DFT results

cubic SnF3 (Fm-3m) / r²SCAN+rVV10 / computed Kane energy at the minimum direct band gap 3.81 eV
HfSnS3 (Pnma), gap: G0W0, wavelength: 589, thickness: 500 / DFT-r2SCAN / computed Kane energy at the minimum direct band gap 0.06 eV
rhombohedral TiGeO3 (R-3) / DFT-r2SCAN / computed Kane energy at the minimum direct band gap 0.68 eV
monoclinic RbCuZnI6 (P2) / r²SCAN+rVV10 / computed Kane energy at the minimum direct band gap 2.62 eV
orthorhombic Ba2ZnAs2 (Ibam) / DFT-r2SCAN / computed Kane energy at the minimum direct band gap 0.99 eV / computed absorption onset relative to the band gap 0.20 eV
monoclinic ordered GeI0.5Cl1.5 (Pm), gap: HSE06, wavelength: 589, thickness: 500 / DFT-r2SCAN / computed Kane energy at the minimum direct band gap 2.24 eV
TeSe (P1) / DFT-r2SCAN / computed Kane energy at the minimum direct band gap 1.95 eV
tetragonal LiBO2, gap: G0W0, wavelength: 589, thickness: 500 / DFT-r2SCAN / computed Kane energy at the minimum direct band gap 0.00 eV